Computed values

Mn₅CrTi₄ (space group P4/mmm, No. 123) was studied in r2SCAN, where its interband ε2 (0.5 eV) equals 62, its interband ε2 (0.75 eV) equals 37, its interband ε2 (1 eV) equals 28, its interband ε2 (1.25 eV) equals 24, its interband ε2 (1.5 eV) equals 20 and its interband ε2 (2 eV) equals 15.

Within r2SCAN, Ga₂Ti₄CN (space group P3̄m1, No. 164) is found to have a field gradient Vzz (Ga) of -15.3 ×10²¹ V/m², a field gradient's asymmetry (Ga) of 0.00, a quadrupole coupling size (Ga) of 63.3 MHz, a highest NQR line (Ga) of 31.7 MHz, a field gradient Vzz (C) of 0.27 ×10²¹ V/m² and a field gradient's asymmetry (C) of 0.00.

Within r²SCAN+rVV10, PdSe₂(001) with a Cr(100) overlayer (remark: this method failed a lab check: work of separation) is found to have a work of separation of 1.91 J/m².

Within r2SCAN, AgCu₃Ca₂As₄ (space group P4̄m2, No. 115) is found to have an interband ε2 (3 eV) of 11 and an interband ε2 (5 eV) of 7.4.